Computed values

According to r²SCAN, MgRuVO6 in P-421m has a calculated Eg^dir of 0.40 eV.